First-principles data

We ran DFT (PBE) on LaCu4Mn3O12 in R-3, No. 148 and found that its total magnetic moment per formula unit is 5.73 μB.
When Lu24Cu7CoO48 in P-1 is calculated with r²SCAN+U (remark: the magnetic order is undecided), the total magnetic moment is 2.00 μB/formula unit.
When MnSiTe3 in Cc is calculated with DFT (r2SCAN), the magnetic moment is 0.00 μB per formula unit.
When Hf3VS4Se4 in P-3m1, No. 164 is calculated with DFT-LDA, the magnetic moment is 0.00 μB/formula unit.
We ran WC on L12 triiron aluminide in Pm-3m, No. 221 and found that its magnetic moment is 6.85 μB/formula unit.
When MgNi3N in Pm-3m, No. 221 is calculated with DFT (r2SCAN), the total magnetic moment per formula unit is 0.00 μB.
We ran DFT (r2SCAN) on Li5BiO4 in P-1 and found that its net magnetic moment is 0.00 μB/formula unit.
When CrPt6Bi in P4/mmm, No. 123 is calculated with HLE17 (remark: another spin order may be lower), the net moment is 4.29 μB/formula unit.
We ran r²SCAN+rVV10 on chalcopyrite copper iron disulfide and found that its net moment is 0.00 μB/formula unit.
We ran DFT (r2SCAN) on Sc2BeGeSi in Cmmm and found that its total magnetic moment is 0.00 μB per formula unit.
We ran DFT (r2SCAN) on rankinite (tricalcium disilicate) and found that its total magnetic moment is 0.00 μB/formula unit.
We ran DFT (r2SCAN) on YIr2P2 in P3_121, No. 152 and found that its net magnetic moment is 0.00 μB/formula unit.
When alpha-cuprous aluminum chloride is calculated with r²SCAN+rVV10, the total spin moment per formula unit is 0.00 μB.
We ran r²SCAN+rVV10 on K2MgUS4 in P2/m, No. 10 and found that its magnetic moment is 2.0 μB/formula unit.
When inverse Heusler Fe2CoSi in F-43m, No. 216 is calculated with PBEsol+SOC, the total spin moment per formula unit is 4.89 μB.
We ran DFT (PBEsol) on Ti3Mg2 in R-3m, No. 166 (remark: another spin order may be lower) and found that its total spin moment is 1.96 μB/formula unit.